DFT results

FePdNi2 in P4/mmm
functional: DFT-PBEsol
total magnetic moment per formula unit: 4.63 μ_B

Y2SiSe in I41/amd
functional: DFT-r2SCAN
total magnetic moment per formula unit: 0.00 μ_B

Pt2InS3 in P-3m1
functional: DFT-HSE06
total magnetic moment per formula unit: 0.00 μ_B

Nb2RuS6 in Cm
functional: DFT-r2SCAN
total magnetic moment per formula unit: 0.00 μ_B

Be2MnF6 in I-42m
functional: r²SCAN+U
remark: the magnetic order is undecided
total magnetic moment per formula unit: 0.00 μ_B

NbMoHfTiO8 in P2
functional: DFT-r2SCAN
remark: another spin order may be lower
total magnetic moment per formula unit: 3.0 μ_B

Mg2Ni3Bi in P63/mmc
functional: DFT-r2SCAN
total magnetic moment per formula unit: 0.00 μ_B

Ba3In2 in P43212
functional: DFT-r2SCAN
total magnetic moment per formula unit: 0.48 μ_B

LaThN2 in R-3m
functional: DFT-r2SCAN
total magnetic moment per formula unit: 0.00 μ_B

Ga8O11 in C2/m
functional: DFT-r2SCAN
total magnetic moment per formula unit: 0.00 μ_B

TcMnIr2 in Pmma
functional: DFT-PBEsol
total magnetic moment per formula unit: 0.00 μ_B

Sr2CrOsO6 in R-3
functional: PBE+U
total magnetic moment per formula unit: 0.00 μ_B

CsNaMnCl6 in P312
functional: r²SCAN+U+rVV10
total magnetic moment per formula unit: 3.00 μ_B

NiTaO4 in I41md
functional: DFT-r2SCAN
total magnetic moment per formula unit: 1.00 μ_B

TlCoF6 in R-3
functional: PBEsol+SOC
remark: another spin order may be lower
total magnetic moment per formula unit: 3.98 μ_B

Cs2Rb6K6Si4Te3F24 in I4mm
functional: DFT-r2SCAN
total magnetic moment per formula unit: 0.00 μ_B